Computed values

Crystal  Symmetry  Theory  Result
TlSnF3  R3m  r²SCAN+rVV10  conventional cell volume (hexagonal axes) 296.8 Å³; number of atoms in the cell 15
Sb  P6_3/mmc  PBE+SOC  conventional cell volume 56.73 Å³; number of atoms in the cell 2